Computed values

We ran r2SCAN+U on Mg4Mo3O12 (Pnma) and found that its total magnetic moment per formula unit is 0.00 μB. We ran r2SCAN+D3 on LuAl2SbTe6 (Pm) and found that its total magnetic moment per formula unit is 0.00 μB. We ran r2SCAN+rVV10 on RbTaSe3 (Cmc21) and found that its total magnetic moment per formula unit is 0.00 μB. We ran DFT-r2SCAN on Li2MnGeSe4 (I-42m) (remark: another spin order may be lower) and found that its total magnetic moment per formula unit is 5.00 μB. When Mn2Ni3Au3 (Pmmm) is calculated with DFT (LDA) (remark: another spin order may be lower), the total magnetic moment per formula unit is 9.10 μB. When Ni3RhAs2 (P4mm) is calculated with DFT-r2SCAN, the total magnetic moment per formula unit is 0.00 μB. We ran DFT-r2SCAN on Ga4Si (I-4) and found that its total magnetic moment per formula unit is 0.00 μB. When Fe3Rh2Co3Ga2 (P4mm) is calculated with DFT (LDA) (remark: another spin order may be lower), the total magnetic moment per formula unit is 13.54 μB. We ran r2SCAN+rVV10 on MnIn24As7Te24 (P1) and found that its total magnetic moment per formula unit is 0.00 μB. We ran DFT-HSE06 on Sr2ErBiO6 (P21/c) (remark: 4f moments left out) and found that its total magnetic moment per formula unit is 0.00 μB. When TiCo2 (P63/mmc) is calculated with WC, the total magnetic moment per formula unit is 0.61 μB. We ran HSE06+D3 on YBi2O4Cl (P4/mmm) and found that its total magnetic moment per formula unit is 0.00 μB. When Na2Al2Sb2O7 (P-3) is calculated with DFT-PBE, the total magnetic moment per formula unit is 0.00 μB. We ran DFT-r2SCAN on ScTi3B6 (Amm2) and found that its total magnetic moment per formula unit is 0.00 μB. We ran DFT-r2SCAN on RbCoHfS3 (P21/m) and found that its total magnetic moment per formula unit is 0.00 μB. When VCu3 (P63/mmc) is calculated with mBEEF, the total magnetic moment per formula unit is 0.00 μB. We ran DFT-PBEsol on SrPdNi4 (P-6m2) (remark: another spin order may be lower) and found that its total magnetic moment per formula unit is 2.07 μB. We ran HSEsol on vacancy-ordered double perovskite rubidium hexabromoplatinate(IV) and found that its total magnetic moment per formula unit is 0.00 μB. When Cu2ZnTiTe4 (I-4) is calculated with DFT-r2SCAN, the total magnetic moment per formula unit is 0.00 μB. We ran DFT-r2SCAN on W9Os2C7 (R-3m) and found that its total magnetic moment per formula unit is 0.00 μB. We ran DFT-r2SCAN on SrLaInS4 (Pnma) and found that its total magnetic moment per formula unit is 0.00 μB. When NiIr2 (I4/mmm) is calculated with DFT-r2SCAN, the total magnetic moment per formula unit is 0.00 μB. We ran DFT-HSE06 on orthorhombic calcium hafnium oxide and found that its total magnetic moment per formula unit is 0.00 μB. We ran DFT-r2SCAN on Nb2PbC (P63/mmc) and found that its total magnetic moment per formula unit is 0.00 μB.